Within r²SCAN, Eu substituting for Si (Eu(Si)) in amorphous O66.67Si33.33 (mean over sites, Fermi level at the valence band's top, against distorted bcc Eu and Si) (remark: the same calculation in HSE06 failed its lab check; a learned potential made the glass) is found to have a formation energy in charge state 0 of 3.95 eV, a formation energy in charge state -1 of 5.53 eV and a formation energy in charge state -2 of 11.39 eV.
Zr substituting for Ti (Zr(Ti)) in amorphous O60Sr20Ti20 (mean over sites, Fermi level at the valence band's top, against ω-Zr and ω-Ti) was studied in r²SCAN (remark: the same calculation in HSE06 failed its lab check; a learned potential made the glass), where its formation energy in charge state +1 equals -0.50 eV, its formation energy in charge state 0 equals -0.32 eV and its formation energy in charge state -1 equals 3.11 eV.